Simulation summary

orthorhombic trilithium hexafluoroaluminate
functional: r2SCAN
max. EO coefficient r_ij: 0.24 pm/V
maximum n³r: 0.65 pm/V
maximum n³r/ε with ε along the applied field: 0.09 pm/V

Sc4Zn2GaAl (R-3m)
functional: r2SCAN
3d-projected local density of states at the Fermi level per eV per scandium atom: 1.03
3d-projected local density of states at the Fermi level per eV per zinc atom: 0.017
4s-projected local density of states at the Fermi level per eV per gallium atom: 0.011
4p-projected local density of states at the Fermi level per eV per gallium atom: 0.066
3p-projected local density of states at the Fermi level per eV per aluminum atom: 0.065

NiO2 (R-3m)
functional: r2SCAN+U+rVV10
vibrational free energy F_vib at T = 50 K: 89 meV per atom
vibrational free energy F_vib at T = 100 K: 89 meV per atom
vibrational free energy F_vib at T = 200 K: 84 meV per atom
vibrational free energy F_vib at T = 298 K: 75 meV per atom
vibrational free energy F_vib at T = 600 K: 15 meV per atom
vibrational free energy F_vib at T = 1000 K: -117 meV per atom

Sr2GeTe2S2 (P21/m, monoclinic)
functional: r2SCAN+rVV10
K/G: 1.79
longitudinal wave velocity: 3.66 km/s
transverse wave speed c_T: 2.07 km/s
Debye sound velocity v_D: 2.31 km/s
Debye temperature θ_D: 224 K
theoretical minimum κ_L: 0.46 W m⁻¹ K⁻¹